DFT results

ZrCoAs (space group Pnma, No. 62) by r²SCAN (remark: the magnetic order is undecided) -> net magnetic moment μ 0.00 μ_B/atom
NbNiRhIn (space group F-43m, No. 216) by r²SCAN -> d(log moment)/d(log volume) 1.35, bulk modulus under hydrostatic loading 191 GPa